First-principles data

SevenNet-l3i5 (machine-learned potential) gives HgPb3Se2Te2 (#65) a unit-cell volume (Z = 2) of 502.8 Å³.

PBEsol predicts that ordered Ga0.25Al0.75Sb (#115) has a volume of the unit cell (8 atoms) of 232.2 Å³.

HSE06 gives ordered Mg0.75Cd0.25 (#225) a volume of the unit cell of 351.2 Å³, a number of atoms in the cell of 16 and a volume per atom of 21.95 Å³.

PBEsol predicts that WV3As4 (P-3m1) has a unit-cell volume (8 atoms) of 119.7 Å³.

PBEsol gives CrHfCN (#14) (remark: doubtful: it relaxed to a cell whose proportions differ from the given one's by over 8%) a cell volume V (Z = 4) of 164.9 Å³.

r2SCAN predicts that BaSmMn2O5 (P4/mmm) has a conventional cell volume (Z = 1) of 118.4 Å³.

r2SCANh predicts that Zr6Nb2O17 (C2) has a cell volume of 1071 Å³, a number of formula units Z of 4 and a volume per atom of 10.71 Å³.

LDA predicts that In2GaAlO6 (P-6m2) has a conventional cell volume of 109.1 Å³ and a number of atoms in the cell of 10.

HSE12 predicts that HfPdZn2 (F-43m) has a unit cell volume (16 atoms) of 256.6 Å³ and a volume per atom of 16.04 Å³.

SevenNet-0 (machine-learned potential) predicts that Hf2ZrTiSi4 (#6) has a unit-cell volume (8 atoms) of 134.7 Å³.

PBEsol predicts that GeSiCSn (#156) has a conventional cell volume of 73.38 Å³ and a number of formula units Z of 1.

HSE06+D3 predicts that AgCu2PSe4 (#121) has a unit cell volume of 335.0 Å³ and a number of atoms in the cell of 16.

vdW-DF3-opt2 predicts that Re2Al (#139) has a unit-cell volume (Z = 2) of 85.56 Å³.

PBEsol+D3(BJ) predicts that MgO has a volume of the conventional unit cell (8 atoms) of 73.08 Å³ and a volume per atom of 9.135 Å³.

PBE gives Ba3Dy2P4S16 (#60) a unit cell volume of 2586 Å³ and a number of formula units Z of 4.

PBE+D3 gives ordered AlP0.5As0.5 (#156) a unit cell volume of 262.1 Å³ and a number of atoms in the cell of 12.